Simulation summary

Task: estimate the DFT-PBEsol result for MoSb2 in Pnnm.
Answer: volume of the unit cell 136.8 Å³ and number of formula units Z 2

Task: estimate the DFT-r2SCAN result for Co8Al in I4/mmm.
Answer: volume of the unit cell (Z = 2) 199.4 Å³

Q: What does PBE+D3(BJ) give for BiTeCl (bismuth tellurochloride) in P63mc?
A: The volume of the unit cell (6 atoms) is 194.4 Å³.

Task: estimate the MACE-MPA-0 (machine-learned potential) result for As2S3 (arsenic trisulfide) in R-3c.
Answer: volume of the unit cell (hexagonal axes, Z = 6) 760.4 Å³